When the Ru-Rh-Ag compound Ru4RhAg in No. 187 is calculated with PET-MAD-S 1.6 (machine-learned potential), the B0 is 227 GPa.
We ran r2SCAN+U on the lithium chromium tungsten oxide LiCrW2O8 in No. 15 and found that its B/G is 1.85, its vl is 5.60 km s⁻¹, its transverse acoustic velocity is 3.14 km s⁻¹, its mean acoustic wave velocity is 3.49 km s⁻¹, its T_Debye is 472 K and its κL,min is 1.4 W m-1 K-1.